Computed values

With r²SCAN+U, we obtain for Mg6ZnMnO8 [P4/mmm] a rms displacement along one axis at 0 K (Mg) of 0.048 Å, a rms displacement along one axis at 0 K (Zn) of 0.039 Å, a rms displacement along one axis at 0 K (Mn) of 0.039 Å and a rms displacement along one axis at 0 K (O) of 0.052 Å.